{"compound": "WSiO4", "space_group": "I4_1md, tetragonal", "system": "Imm2 order", "method": "DFT-PBEsol", "remark": "doubtful: a label or description may not fit the structure that was computed", "energy relative to the I41md order [meV/atom]": 0.000}